Computed values

Formula & Symmetry & Functional & Result \\
\hline
AgCu$_{2}$Br$_{4}$ & I$\bar{4}$ & PET-OMat-S (machine-learned potential) & cell volume V (14 atoms) 391.4 Å³; volume per atom 27.95 Å³ \\
Cd$_{4}$N$_{6}$ICl & C2 & vdW-DF-cx & volume of the unit cell 347.1 Å³; number of formula units Z 2 \\